DFT results

formula; symmetry; functional; remark; result
KMg4P3; R-3m; PET-MAD-S 1.6 (machine-learned potential); -; "Hill shear modulus 27.98 GPa; VRH Young's modulus 67.58 GPa; C11 97.45 GPa; C12 33.84 GPa; C13 17.12 GPa; C33 45.92 GPa"
Ag2HgHfSTe3; Cm; PET-OMAD-S (machine-learned potential); -; "Hill shear modulus 8.68 GPa; VRH Young's modulus 24.36 GPa; VRH Poisson's ratio 0.402; polycrystalline P-wave velocity 2.760 km s⁻¹; S-wave velocity of the polycrystalline material 1.116 km s⁻¹; Debye temperature from elastic constants 121.0 K"
Hf2Zn3Al3; Pmmm; PET-MAD-S 1.6 (machine-learned potential); -; "Hill shear modulus 71.64 GPa; VRH Young's modulus 173.0 GPa; VRH Poisson's ratio 0.208; polycrystalline P-wave velocity 4.884 km s⁻¹; S-wave velocity of the polycrystalline material 2.966 km s⁻¹; Debye temperature from elastic constants 385.9 K"
Sn5Ge3Si2; Imm2; PET-MAD-S 1.6 (machine-learned potential); -; "Hill shear modulus 27.38 GPa; VRH Young's modulus 70.01 GPa; VRH Poisson's ratio 0.279; Vickers hardness (empirical model) 4.134 GPa; polycrystalline P-wave velocity 4.184 km s⁻¹; S-wave velocity of the polycrystalline material 2.317 km s⁻¹"
MgZn3STe3; Amm2; PBEsol; -; "Hill shear modulus 19.52 GPa; VRH Young's modulus 51.70 GPa; VRH Poisson's ratio 0.325; polycrystalline P-wave velocity 3.912 km s⁻¹; S-wave velocity of the polycrystalline material 1.994 km s⁻¹; Debye temperature from elastic constants 222.1 K"
Ti2NiAl3; R-3m; PET-OMat-S (machine-learned potential); -; "Hill shear modulus 87.85 GPa; VRH Young's modulus 214.1 GPa; C11 238.8 GPa; C12 57.94 GPa; C13 74.97 GPa; C33 247.9 GPa"
Ti4CuInC2; P-6m2; PET-OMAD-S (machine-learned potential); doubtful: the cell is unstable against strain in DFT; "Hill shear modulus 67.05 GPa; VRH Young's modulus 172.6 GPa; C11 253.0 GPa; C12 85.72 GPa; C13 81.38 GPa; C33 215.5 GPa"